amorphous Hf61Si23Al16 oxide by r2SCAN+rVV10 (remark: a learned potential made the glass) -> mass per unit volume 7.014 g/cm³, elastic modulus 131.351 GPa, average cation coordination number 5.495, average bond length 1.983 Å, formation energy -3.466 eV atom⁻¹
Pb2HgI4 [R-3m] by r2SCAN+rVV10 -> hole effective mass in the ab plane 0.95 m₀, effective hole mass along the crystallographic c axis 1.5 m₀
SrAg₂SnS₄ [I222] by r2SCAN shifted to the HSE06 gap -> calculated absorption onset energy minus bandgap 1.41 eV, lowest photon energy with direct absorption coefficient α_dir ≥ 10 μm⁻¹ 2.98 eV, coefficient of direct absorption for 589 nm light 0.17 per μm, limiting efficiency of a 0.5-micrometre-thick solar cell based on the direct absorption spectrum 5.8 %
As2SeS2 [P21/c] by r2SCAN+rVV10 -> electron mass in a direction 12° away from the perpendicular to the b–c plane 0.30 m₀, effective mass of electrons at an angle of 12° to the crystallographic c axis 1.1 m₀, electron effective mass along the b axis 1.2 m₀